Simulation summary

Crystal, Space group, Theory, Largest electro-optic tensor element rij [pm/V], max. electro-optic FOM (n³r) [pm/V], Maximum electro-optic figure of merit n³r/ε (ε along the field) [pm/V]
YHfF7, P21, r2SCAN, 0.50, 1.61, 0.21
SeS, C2, r2SCAN and r2SCAN+rVV10, 6.79, 96.7, 16.6